Ac2 Cs3 Np1 Se6 (space group C2/m, no. 12); r²SCAN+rVV10; total magnetic moment per formula unit: 0.00 μB
V1 W1 Zr2 (space group R-3m, no. 166); DFT-LDA; total spin moment per formula unit: 0.00 μB
RbTlCa6Nb16O32 (space group P1); GGA-PBEsol; net moment m per formula unit: 0.00 μB
Co3 Cu3 Fe1 Nb1 (space group P-4m2, no. 115); BLYP (remark: another spin order may be lower); total magnetic moment: 4.52 μB per formula unit
Ag1 Al1 S4 Sn1 (space group P4_322, no. 95); r²SCANh; total moment μ_tot: 0.00 μB per formula unit
B1 C1 Co2 Dy1 (space group I4mm, no. 107); r2SCAN meta-GGA (remark: another spin order may be lower); total moment μ_tot: 4.85 μB per formula unit
Nd1 Zn5 (space group P6/mmm, no. 191); r2SCAN meta-GGA (remark: 4f moments left out); net moment: 0.00 μB/formula unit
Fe1 Ge4 Ni1 (space group I4/mcm, no. 140); r2SCAN meta-GGA; magnetic moment per formula unit: 0.00 μB